| Crystal | Space group | Case | Functional | Maximum PF/τ at room temperature [×10¹⁰ W/(m K² s)] | Maximum PF/τ at 600 K [×10¹⁰ W/(m K² s)] | Maximum PF/τ at 900 K [×10¹⁰ W/(m K² s)] |
|---|---|---|---|---|---|---|
| LiHF2 | R-3m | electrons | r2SCAN + SOC | 3.6 | 10 | 18 |
| TiS (titanium monosulphide) | P-6m2 | mobile electrons | HSE06 + SOC | 0.19 | 0.77 | 1.6 |
| Ca2WO5 | C2 | mobile electrons | HSE06 + SOC | 8.0 | 14 | 15 |
| C16H12Ag2N8 | P-1 | free holes | r2SCAN + SOC | 5.4 | 8.2 | 8.2 |